Calculated properties

rhombohedral Lu3BiO6 in R-3, No. 148; SevenNet-0 (machine-learned potential); unit-cell volume (hexagonal axes, Z = 6): 895.5 Å³
Rb3Ge2Br7 in P21/c; r2SCAN+rVV10; unit-cell volume: 1614 Å³; number of formula units Z: 4; volume per atom: 33.63 Å³
tetragonal SiIn in I-4m2, No. 119; GGA-PBE; unit-cell volume (Z = 2): 86.50 Å³; volume per atom: 21.63 Å³
trigonal Cd3ZnSeTe3 in P3m1, No. 156; Stillinger-Weber (force field); unit-cell volume: 247.0 Å³; number of formula units Z: 1
wurtzite BP; PBE+D3(BJ); unit-cell volume: 45.78 Å³; number of formula units Z: 2; volume per atom: 11.45 Å³
orthorhombic MgHfNi2H6 in Amm2, No. 38; r2SCAN meta-GGA; unit-cell volume: 154.2 Å³; number of formula units Z: 2
KNaBiS2 in P-1; r2SCAN+rVV10; unit-cell volume (Z = 2): 290.1 Å³
orthorhombic BiAuO3 in Pnma, No. 62; HSE06+D3; unit-cell volume (20 atoms): 284.8 Å³
monoclinic Ti3TaMn4 in C2/m, No. 12; PET-OMat-S (machine-learned potential); unit-cell volume (32 atoms): 433.8 Å³
monoclinic Zr4Co3Si in Pm, No. 6; r2SCAN meta-GGA; unit-cell volume (Z = 1): 135.0 Å³
V2Cd9Ga3 in P-3m1; GGA-PBE; unit-cell volume: 292.0 Å³; number of formula units Z: 1
Ag4In4Se5S3 in P1; GGA-PBEsol; unit-cell volume: 415.0 Å³; number of formula units Z: 1
orthorhombic Ta3V in Cmmm, No. 65; GGA-PBE; unit-cell volume (Z = 2): 137.6 Å³
tetragonal MgSc3Co2 in P4/mmm, No. 123; HISS; unit-cell volume (6 atoms): 114.7 Å³
Ta3TiCo2 in Fmm2; GGA-PBEsol; unit-cell volume: 355.7 Å³; number of atoms in the cell: 24; volume per atom: 14.82 Å³
tetragonal LaMgGeH in P4/nmm, No. 129; HSE06 hybrid DFT; unit-cell volume (Z = 2): 151.0 Å³; volume per atom: 18.87 Å³
Mn3Al5 in P4/mmm; DFT-LDA; unit-cell volume: 99.93 Å³; number of atoms in the cell: 8
tetragonal RbNaO in P4/nmm, No. 129; r2SCAN+rVV10; unit-cell volume (6 atoms): 104.4 Å³
PrFeSi2 in Cmcm; r2SCAN meta-GGA; unit-cell volume: 289.0 Å³; number of atoms in the cell: 16
Ba4Tl3InBi4 in Cm; optPBE-vdW; unit-cell volume: 994.7 Å³; number of formula units Z: 2
monoclinic K3PO3Se in P21/m, No. 11; r2SCAN meta-GGA; unit-cell volume (Z = 2): 329.6 Å³
monoclinic Ga20Nb4SiO40 in C2/m, No. 12; r2SCAN meta-GGA; unit-cell volume: 1462 Å³; number of formula units Z: 2; volume per atom: 11.25 Å³
trigonal BaSrZn2Sn2 in P-3m1, No. 164; GGA-PBEsol; unit-cell volume: 172.2 Å³; number of formula units Z: 1
SrAg2SiSe2S2 in C2; r2SCAN meta-GGA; unit-cell volume (16 atoms): 377.1 Å³